According to r2SCAN+U and HSE06, SrMoF7 (P21) has a C44 of 29.9 GPa, a C55 of 31.8 GPa, a C66 of 30.0 GPa, a C15 of 5.1 GPa, a C25 of -4.7 GPa and a C35 of 12.5 GPa.
According to DFT (r2SCAN), BaAl4O7 (Pmn2_1, orthorhombic) has a C44 of 38.0 GPa, a C55 of 42.8 GPa and a C66 of 30.4 GPa.
According to DFT (r2SCAN), Ag3In(AsO4)2 (C2/m, monoclinic) has a C11 of 148 GPa, a C12 of 65.7 GPa, a C13 of 94.6 GPa, a C22 of 153 GPa, a C23 of 66.8 GPa and a C33 of 140 GPa.
At the r2SCAN+rVV10 level, InAlTe3 (Cc, monoclinic) shows a C11 of 52.2 GPa, a C12 of 16.5 GPa, a C13 of 9.9 GPa, a C22 of 44.0 GPa, a C23 of 13.5 GPa and a C33 of 63.1 GPa.
At the r2SCAN+U and HSE06 level, Ba3CaMo2O9 (C2, monoclinic) shows a C11 of 217 GPa, a C12 of 68.2 GPa, a C13 of 70.3 GPa, a C22 of 216 GPa, a C23 of 75.6 GPa and a C33 of 202 GPa.
At the DFT (r2SCAN) level, La(SeO3)F (P2_1/c, monoclinic) shows a C11 of 166 GPa, a C12 of 33.2 GPa, a C13 of 33.6 GPa, a C22 of 110 GPa, a C23 of 20.1 GPa and a C33 of 96.7 GPa.
At the DFT (r2SCAN) level, AgAl5 (P-1, triclinic) shows a C44 of 41.7 GPa, a C55 of 41.6 GPa, a C66 of 37.5 GPa, a C14 of 8.0 GPa, a C15 of -0.4 GPa and a C16 of 0.3 GPa.
At the DFT (r2SCAN) level, CaMg3Ga2 (Immm, orthorhombic) shows a C44 of 24.8 GPa, a C55 of 29.2 GPa and a C66 of 42.5 GPa.